Formula	Space group	Functional	Result
wolframite InTaO4	P2/c	vdW-DF-cx	unit cell volume (12 atoms) 145.4 Å³
Ca3MgN	Pm-3m	optB88-vdW	unit cell volume 123.3 Å³; number of formula units Z 1
Mo	Im-3m	PBEsol	unit cell volume (2 atoms) 30.64 Å³; volume per atom 15.32 Å³
Na2LiTaS4	P-42m	PET-OMat-S (machine-learned potential)	conventional cell volume 292.3 Å³; number of formula units Z 1
ZrCuInAl	Pmmm	HSE06	cell volume 71.78 Å³; number of atoms in the cell 4
GaAlN2	P3m1	PBEsol	unit cell volume 43.77 Å³; number of formula units Z 1
SbAlO3	R3m	LDA	unit cell volume (hexagonal axes) 163.9 Å³; number of formula units Z 3
In2AlGaO6	R3	revPBE+D3(BJ)	cell volume (hexagonal axes) 324.5 Å³; number of formula units Z 3
CuY2PSe2	I-4m2	r2SCAN	volume of the conventional unit cell (12 atoms) 337.8 Å³
TaVSe5	Pmm2	PET-MAD-S 1.6 (machine-learned potential)	volume of the unit cell 446.5 Å³; number of formula units Z 2
Sr16HgHf7O32	P2/m	r2SCAN	volume of the conventional unit cell 855.7 Å³; number of atoms in the cell 56; volume per atom 15.28 Å³
Zr6TeSSe10	P1	r2SCAN+rVV10	cell volume 469.8 Å³; number of atoms in the cell 18; volume per atom 26.10 Å³
LaNi2Ga2	P4/nmm	r2SCAN	cell volume (10 atoms) 173.3 Å³; volume per atom 17.33 Å³
HfVS2Se2	P2/m	rVV10	unit cell volume (Z = 1) 130.9 Å³; volume per atom 21.81 Å³
BaCuP	P6_3/mmc	r2SCAN	unit-cell volume 140.0 Å³; number of formula units Z 2; volume per atom 23.33 Å³
chalcopyrite cadmium silicon diarsenide	-	r2SCAN	volume of the unit cell (Z = 4) 383.0 Å³; volume per atom 23.94 Å³